First-principles data

Q: What does r2SCAN+D3(BJ) give for ZrS2Br2 in C2/m?
A: The average volume per atom is 26.4 Å3/atom.

Q: What does AM05 give for CdZnS<sub>2</sub> in No. 31 (remark: doubtful: it includes the strain energy of another functional's geometry)?
A: The E<sub>f</sub> is -0.65 eV/atom.